DFT results

[GFN1-xTB (tight binding)] ordered In0.5Ga0.5P in P3m1, No. 156: unit cell volume (8 atoms) = 193.2 Å³
[PBE] MnP-type palladium monogermanide in Pnma, No. 62: unit cell volume (8 atoms) = 132.9 Å³
[PET-MAD-S 1.6 (machine-learned potential)] C2HfTa3 in C2/m, No. 12: unit cell volume = 342.8 Å³, number of atoms in the cell = 24
[r2SCAN+U+rVV10] Cl6InNiRb in P312, No. 149: unit cell volume = 256.4 Å³, number of atoms in the cell = 9, volume per atom = 28.49 Å³
[r2SCAN] Dy2Ge2La2O in I4/mmm, No. 139: unit cell volume = 347.5 Å³, number of formula units Z = 2
[optB88-vdW] RuTa3 in Cmcm, No. 63: unit cell volume (Z = 4) = 270.6 Å³, volume per atom = 16.91 Å³
[PBEsol] C4GeSi3Sn2 in Cm, No. 8 (remark: doubtful: it relaxed to a cell whose proportions differ from the given one's by over 8%): unit cell volume = 286.9 Å³, number of atoms in the cell = 20
[SevenNet-l3i5 (machine-learned potential)] In12Mn in Im-3, No. 204: unit cell volume (Z = 2) = 665.8 Å³, volume per atom = 25.61 Å³
[r2SCAN] Cs3AlS3 in C2/m: unit cell volume (28 atoms) = 988.7 Å³, volume per atom = 35.31 Å³
[PBEsol] As3B4P in P-43m, No. 215: unit cell volume = 104.6 Å³, number of atoms in the cell = 8
[PBEsol+D3(BJ)] Ba2ZnO2I2 in C2/m: unit cell volume = 356.5 Å³, number of formula units Z = 2
[r2SCAN+rVV10] 2H-niobium(IV) telluride: unit cell volume = 164.7 Å³, number of formula units Z = 2
[PBEsol] Si5C4Ge in Imm2: unit cell volume = 238.4 Å³, number of atoms in the cell = 20
[PET-OMAD-S (machine-learned potential)] NbP (niobium monophosphide) in I41md, No. 109: unit cell volume = 124.6 Å³, number of atoms in the cell = 8
[vdW-DF3-opt2] CdAl2Te4 in P3m1: unit cell volume (Z = 1) = 221.2 Å³, volume per atom = 31.60 Å³
[PET-OMAD-S (machine-learned potential)] AlInN4Sc2 in Cmmm, No. 65: unit cell volume = 173.3 Å³, number of atoms in the cell = 16, volume per atom = 10.83 Å³
[HSE12s] chalcopyrite zinc silicon diphosphide: unit cell volume (Z = 4) = 305.6 Å³
[PBEsol+D3(BJ)] MgCdHg2Te4 in Pm: unit cell volume = 260.4 Å³, number of formula units Z = 1
[PBEsol] CaF6Sr2 in Immm, No. 71: unit cell volume = 270.3 Å³, number of atoms in the cell = 18
[PET-OMAD-S+D3(BJ) (machine-learned potential)] BiS3Sb in P21/m, No. 11: unit cell volume (Z = 2) = 232.8 Å³, volume per atom = 23.28 Å³
[PET-OMat-S (machine-learned potential)] CoFe2Ni4Pt in Pmmm, No. 47: unit cell volume (Z = 1) = 93.71 Å³
[PBEsol] BiO2Rb in C2/c, No. 15: unit cell volume (Z = 4) = 335.6 Å³, volume per atom = 20.97 Å³
[r2SCAN0] CdInScSe3 in Cmcm, No. 63 (remark: doubtful: this method may have relaxed the cell to another structure than the given one): unit cell volume (Z = 4) = 642.4 Å³
[PBEsol] LiTlHfF6 in P312: unit cell volume = 152.8 Å³, number of atoms in the cell = 9